PbGeTe2 (space group R-3m), temperature: 300; PET-OMAD, anharmonic (SCPH), at 300 K (on a structure that the potential relaxed and DFT didn't); volume at 300 K by SCPH in a learned potential: 29.97 Å³ per atom; vibrational entropy at 300 K by SCPH in a learned potential: 200.8 J/(mol K)